First-principles data

| Formula | Space group | Method | Result |
|---|---|---|---|
| Ti4CAs2N | P-3m1 | mBEEF | cell volume V (Z = 1) 102.7 Å³ |
| In5AlAs4P2 | Pmm2 | PBEsol | cell volume V 315.1 Å³; number of atoms in the cell 12; volume per atom 26.26 Å³ |
| Br | Cmce | HSE06+D3 | cell volume V (8 atoms) 286.7 Å³ |
| B1 YSe | - | PET-OMAD-S (machine-learned potential) | cell volume V (Z = 4) 184.2 Å³ |
| AlMoWTa | F-43m | EAM (force field) | cell volume V (16 atoms) 270.9 Å³ |
| Sn3Ti2O10 | Cmm2 | MACE-MPA-0 (machine-learned potential) | cell volume V (Z = 4) 707.6 Å³ |
| Ru6Ge2Si | P-6 | LDA | cell volume V 122.6 Å³; number of formula units Z 1 |
| Zn3CrP4 | P2_1/c | r2SCAN+rVV10 | cell volume V 529.9 Å³; number of atoms in the cell 32 |
| Ti3SiGe5 | C2 | HISS | cell volume V 271.3 Å³; number of atoms in the cell 18 |
| AuVSe3 | P2/m | r2SCAN+rVV10 | cell volume V (10 atoms) 240.6 Å³ |
| CsRbAuF6 | Cm | PET-MAD-S 1.6 (machine-learned potential) | cell volume V (18 atoms) 319.1 Å³; volume per atom 17.73 Å³ |
| NiIn2 | Fm-3m | r²SCAN | cell volume V (Z = 4) 234.2 Å³ |
| WTaS2Te2 | P3m1 | rev-vdW-DF2 | cell volume V 262.2 Å³; number of formula units Z 2 |
| Ag2BaGeS4 | I-42m | HSE06 | cell volume V 382.4 Å³; number of atoms in the cell 16; volume per atom 23.90 Å³ |
| Fe5W3 | P4/mmm | HSE06 | cell volume V 107.9 Å³; number of atoms in the cell 8; volume per atom 13.49 Å³ |
| CaBiO2Cl | Cmcm | PBEsol | cell volume V 364.6 Å³; number of formula units Z 4; volume per atom 18.23 Å³ |
| Eu2Rh5B4 | Fmmm | r²SCAN | cell volume V (Z = 4) 613.4 Å³ |
| Zr2VWMn4 | R-3m | PET-OMat-S (machine-learned potential) | cell volume V (hexagonal axes, 24 atoms) 342.7 Å³ |
| Cu2ZnIn2Se2S3 | Cm | PBEsol | cell volume V 434.6 Å³; number of atoms in the cell 20 |
| Al4C2SeS | I-4 | r²SCAN | cell volume V 253.3 Å³; number of formula units Z 2; volume per atom 15.83 Å³ |
| Lu2SrBaO5 | P4/mmm | HSE06 | cell volume V 147.5 Å³; number of atoms in the cell 9 |
| Al4ScLa3O12 | Im-3m | MACE-MPA-0 (machine-learned potential) | cell volume V (Z = 2) 429.7 Å³; volume per atom 10.74 Å³ |
| Cr3Te4 | R-3 | HISS | cell volume V (hexagonal axes) 939.5 Å³; number of atoms in the cell 42; volume per atom 22.37 Å³ |
| Co4Hf3As4 | Pm | r²SCAN | cell volume V (11 atoms) 171.9 Å³ |
| ReRh2Al3 | P4/mmm | PET-OMat-S (machine-learned potential) | cell volume V (6 atoms) 82.83 Å³ |
| Sn2K2AsSb | P3m1 | PBE | cell volume V 212.0 Å³; number of atoms in the cell 6 |
| SrGa2Se2Te2 | Cccm | rev-vdW-DF2 | cell volume V (28 atoms) 859.4 Å³; volume per atom 30.69 Å³ |
| Hf3S4SeTe | P3m1 | r2SCAN+D3(BJ) | cell volume V 215.1 Å³; number of formula units Z 1; volume per atom 23.91 Å³ |
| rock-salt BaTe | Fm-3m | r2SCAN+rVV10 | cell volume V (Z = 4) 345.3 Å³ |
| HgCaO2 | R-3m | r²SCAN | cell volume V (hexagonal axes) 209.5 Å³; number of formula units Z 3 |
| CuY3O | Pnma | r²SCAN | cell volume V 407.0 Å³; number of formula units Z 4 |
| UHg3Cl12 | P-31m | HSE06+D3 | cell volume V 444.3 Å³; number of formula units Z 1 |